{"formula": "B2Co5Hf", "sg": "Immm", "xc": "r2SCAN", "magnetization M [μ_B/atom]": 0.74}
{"formula": "antiferroelectric CKN", "xc": "HSE06", "calculated smallest valence-to-conduction band separation at the same k-point [eV]": 7.14, "calculated band-gap energy (incl. SOC) [eV]": 6.89}